Simulation summary

Compound & Symmetry & System & Functional & Remark & Result \\
\hline
Zr2TiC3 & P-3m1 & - & PBEsol+DMFT at 600 K with a fixed double counting, paramagnetic & - & DMFT spectral gap in the paramagnetic state 0.0 eV; ratio of the DMFT effective mass to the band mass 1.02; γ per formula unit (DMFT) 2.2 mJ/(mol K²); largest equal-time local moment along one axis in DMFT 1.47 μ_B; max. long-lived local moment m$_z$ (DMFT, PM phase) 0.03 μ_B \\
scheelite-type ScVO4 & I41/a & - & DFT-r2SCAN & - & frequency of the strongest IR mode 717 cm^-1; integrated intensity of the strongest infrared absorption band 3477 km/mol; sum of IR intensities 8144 km/mol; largest ω$_{LO}$ among the polar modes 914 cm^-1 \\
Ta$_3$Zr$_4$ & #191 & - & DFT-r2SCAN & - & Zr 4d partial density of states at the Fermi level per eV per Zr atom 1.22; Ta 5d partial density of states at the Fermi level per eV per Ta atom 0.93 \\
Ba$_{0.5}$Ca$_{0.5}$SnO$_3$/Ba$_{0.5}$Ca$_{0.5}$Zr$_{0.25}$Hf$_{0.75}$O$_3$ heterojunction on a (001) Ba$_{0.5}$Ca$_{0.5}$SnO$_3$ substrate & - & - & a dielectric-dependent hybrid+SOC & - & E$_v$(Ba$_{0.5}$Ca$_{0.5}$SnO$_3$) - E$_v$(Ba$_{0.5}$Ca$_{0.5}$Zr$_{0.25}$Hf$_{0.75}$O$_3$) -0.190 eV; theoretical bandgap of Ba$_{0.5}$Ca$_{0.5}$SnO$_3$ 4.005 eV; theoretical bandgap of Ba$_{0.5}$Ca$_{0.5}$Zr$_{0.25}$Hf$_{0.75}$O$_3$ 5.861 eV \\
ZrCaGeO$_5$ & #15 & - & HLE17 & doubtful & directionally averaged hole effective mass (harmonic mean) 3.456 m_0 \\
GaNaSiO$_4$ & #173 & - & DFT-r2SCAN & - & ferroelectric switching barrier (upper bound) 676 meV/atom; polar well depth ΔE per atom (upper bound) 118 meV/atom; upper limit on the intrinsic ferroelectric switching field E$_{sw}$ 310 MV/cm; excess energy of the non-polar reference phase over the polar crystal 118 meV/atom \\
Pt₂TbSi₂ & I4/mmm, no. 139 & - & DFT-r2SCAN & - & ε′(633 nm) -2.9; imaginary permittivity ε″ at 633 nm 12 \\
Si5CGe4 & R3m & -1% uniaxial strain along [0001] & DFT-r2SCAN & - & lattice parameter along the a axis 3.782 Å; lattice parameter c 45.91 Å; calculated density 3.880 g/cm³; mean NN distance 2.242 Å; minimum distance from Ge to its nearest neighbors 2.338 Å; longest Ge–X distance (X = first-shell neighbor) 2.376 Å \\
GaNi$_2$Ti$_2$Sb & #122 & O$_\text{Sb}$, in the growth regime where the defect forms most readily & r2SCAN with HSE06 band edges & - & ΔE$_f$(q = +1) with the Fermi energy at the VBM 5.00 eV; ΔE$_f$(q = -1) with the Fermi energy at the VBM 5.87 eV; ΔE$_f$(q = -2) with the Fermi energy at the VBM 6.61 eV; ΔE$_f$(q = -3) with the Fermi energy at the VBM 7.55 eV \\
PdSBr2 & P-1 & - & r2SCAN+rVV10 & - & m$_e$* at 20° from [110] 0.50 m_0; m$_e$* at 9° from [101] 1.4 m_0; electron effective mass m$_e$* at 24° from a 4.6 m_0 \\
Ga$_2$Ni$_3$Nb & #123 & - & DFT-r2SCAN & - & enthalpy of formation -0.32 eV atom⁻¹ \\
Fe$_3$LaSr$_2$O$_9$ & #164 & - & r2SCAN+U & - & ab-plane hole mass 2.4 m_0; hole mass parallel to the c-axis 3.6 m_0 \\
AlGa$_2$N$_2$As & #156 & cell parameters taken from Ga$_2$AlN$_2$P & vdW-DF-cx & - & electronic density of states near the Fermi level (within about 0.2 eV) 0.167 states/eV per atom \\
Ca2OClF & C2/m & - & DFT-HSE06 & - & theoretical bandgap energy 5.37 eV \\
theta-Al$_2$O$_3$ & - & O$_\text{i}$ & DD-RSH-CAM & further charges may be stable & 300 K emission peak width (FWHM) for capture of a VBM hole by the -1 charge state 1.12 eV \\
ZnMgYCa & #216 & - & DFT-r2SCAN & - & λ at the reflectance dip 620 nm; dip reflectivity R$_{dip}$ 46 % \\